Calculated properties

Crystal  Symmetry  Method  Result
LaSb  P6_3/mmc, No. 194  LDA  volume of the conventional unit cell (Z = 2) 136.8 Å³
Ti  Fm-3m, No. 225  GFN1-xTB (tight binding)  cell volume V 73.46 Å³; number of atoms in the cell 4